{"compound": "α-BeI2", "space_group": "Ibam", "system": "at 600 K", "method": "r2SCAN+rVV10", "wavenumber below which modes carry 50% of the heat in a polycrystal with 100 nm grains [cm^-1]": 59, "wavenumber below which modes carry 90% of the heat in a polycrystal with 100 nm grains [cm^-1]": 400}
{"compound": "Ni10Ga3Al3", "space_group": "Pm", "method": "r²SCAN", "computed E_gap [eV]": 0.00}
{"compound": "rutile tin dioxide", "system": "-4.5% uniaxial strain along [110]", "method": "r²SCAN", "average Poisson strain [%]": 0.735}
{"compound": "orthorhombic Ga4Rh5Cr", "space_group": "Pmmm", "method": "r²SCAN", "average Cr Bader charge [e]": 0.89, "average Rh Bader charge [e]": -0.71, "average Ga Bader charge [e]": 0.67}
{"compound": "hexagonal InBa3B9O18", "space_group": "P63/m", "system": "n-type carriers", "method": "r2SCAN+SOC", "absolute Seebeck coefficient S(T = 600 K) at doping level N = 1e+18 cm⁻³ [μV K⁻¹]": -514, "absolute Seebeck coefficient S(T = 600 K) at doping level N = 1e+19 cm⁻³ [μV K⁻¹]": -318, "absolute Seebeck coefficient S(T = 600 K) at doping level N = 1e+20 cm⁻³ [μV K⁻¹]": -134}
{"compound": "rhombohedral Ga3LiCs2F12", "space_group": "R-3m", "method": "r²SCAN", "volume [Å^3/atom]": 14.8}
{"compound": "tetragonal CuCoP", "space_group": "P4/nmm", "method": "r²SCAN", "width of the hyperbolic frequency range [eV]": 0.00, "average interband ε₂ between 800 and 2500 nm": 23}
{"compound": "trigonal Cd5BeO6", "space_group": "P3m1", "method": "HSE", "electron effective mass [m_e]": 0.21}
{"compound": "Cu2Ga2SeSTe2", "space_group": "C2", "method": "SevenNet-l3i5 (machine-learned potential)", "polycrystalline transverse sound velocity [km s⁻¹]": 1.983, "Debye temperature from elastic constants [K]": 228.4}
{"compound": "orthorhombic Ga3AuZr4", "space_group": "Pmm2", "method": "r²SCAN", "number of 4p electrons per gallium atom in filled states": 2.5, "centre of gravity of the occupied Ga 4p states with respect to the Fermi energy [eV]": -2.34}
{"compound": "monoclinic ordered Hf0.25Zr0.75Cu", "space_group": "Cm", "method": "r²SCAN", "average Hf Bader charge [e]": 1.23, "average Zr Bader charge [e]": 1.26, "average Cu Bader charge [e]": -1.26}
{"compound": "double perovskite MoMnBa2O6", "space_group": "Fm-3m", "method": "r2SCAN+U", "vibrational Helmholtz free energy at 50 K [meV atom⁻¹]": 53, "vibrational Helmholtz free energy at 100 K [meV atom⁻¹]": 51, "vibrational Helmholtz free energy at 200 K [meV atom⁻¹]": 38, "vibrational Helmholtz free energy at 298 K [meV atom⁻¹]": 17, "vibrational Helmholtz free energy at 600 K [meV atom⁻¹]": -88, "vibrational Helmholtz free energy at 1000 K [meV atom⁻¹]": -283}
{"compound": "monoclinic Ge7C", "space_group": "Cm", "method": "vdW-DF3-opt1", "heat of formation [eV per atom]": 0.27}
{"compound": "tetragonal ZnCuAgSiTe4", "space_group": "I-4", "system": "temperature: 300", "method": "r2SCAN+rVV10", "κ_L along c at 300 K (r2SCAN-BTE) [W m⁻¹ K⁻¹]": 3.09}
{"compound": "ZnO(000-1)–Pd interface", "method": "r²SCAN", "specific interfacial energy [J/m^2]": 1.38}
{"compound": "Ni2In3(10-10) [P-3m1]/Ca5P3O12F(11-20) [P63/m] stack", "method": "r2SCAN+rVV10 with HSE06 band edges", "remark": "this method failed a lab check: a barrier's change between two metals on one substrate", "Φ_Bn [eV]": 3.38, "Φ_Bp [eV]": 4.16}
{"compound": "Rb2AgNbS4", "space_group": "Fddd", "system": "F on S's site, in the growth that favours it most", "method": "r2SCAN+rVV10 with HSE06 band edges", "midgap formation energy [eV]": 1.70}
{"compound": "tetragonal AlZnBa4", "space_group": "P4/mmm", "method": "HSEsol", "electronic density of states near the Fermi level (within about 0.4 eV) [states/eV per atom]": 0.771}
{"compound": "monoclinic Pb2MgI6", "space_group": "C2/m", "method": "r2SCAN+rVV10", "remark": "without LO-TO splitting", "top zone-centre optical mode [cm^-1]": 203}
{"compound": "orthorhombic GaPtMgCa", "space_group": "Cmc21", "method": "r²SCAN", "reflectance trough wavelength [nm]": 490, "dip reflectance [%]": 43}
{"compound": "trigonal AlBi2Te3", "space_group": "P-3m1", "method": "r2SCAN+D4", "B_0 [GPa]": 23}
{"compound": "orthorhombic IrMgGe", "space_group": "Pnma", "method": "r²SCAN", "shear modulus G [GPa]": 49.9, "Young's modulus of elasticity [GPa]": 134, "Poisson ratio": 0.34, "mass density [g cm⁻³]": 9.80, "bulk modulus of elasticity [GPa]": 141, "elastic anisotropy index Aᵁ": 0.68}
{"compound": "rhombohedral AgPdFe2", "space_group": "R-3m", "method": "r²SCAN", "mass density [g cm⁻³]": 9.49, "ΔE vs. competing phases [meV atom⁻¹]": 86, "cohesive energy E_c [eV per atom]": 4.06, "electronic density of states at the Fermi level N(E_F) [per eV per atom]": 0.46}
{"compound": "Cu3Au-type InPt3", "system": "Pt 4f, reference: platinum, in space group 225", "method": "r²SCAN", "binding energy relative to the Fermi level [eV]": 71.11, "XPS chemical shift [eV]": 0.04, "core-level binding energy shift due to initial-state effects [eV]": -0.36, "relaxation contribution to the binding energy shift [eV]": 0.40}